DFT results

According to r2SCAN+U, CoCu<sub>3</sub>K<sub>2</sub>F<sub>12</sub> in P-1 has a hole mass m<sub>h</sub> at 3° off the b-axis of 0.40 mₑ and a hole effective mass at 14° from the normal to the bc plane of 7.4 mₑ.

At the r2SCAN+U level, SnCrO<sub>4</sub> in P2<sub>1</sub>/c shows a m<sub>h</sub>* (16° from c) of 2.1 mₑ, an effective mass of holes in the b direction of 2.2 mₑ and a hole effective mass at 16° from the normal to the bc plane of 7.0 mₑ.

According to r²SCAN, BaCs<sub>4</sub>F<sub>6</sub> in R-3c has a m<sub>h</sub>* (ab plane) of 46 mₑ and an effective hole mass along the crystallographic c axis of 6.0 mₑ.

According to r2SCAN+rVV10, Cs<sub>2</sub>GeOSeS in C2/m has an effective mass of holes in the b direction of 0.68 mₑ, a m<sub>h</sub>* (13° from c) of 3.5 mₑ and a hole effective mass at 13° from the normal to the bc plane of 9.0 mₑ.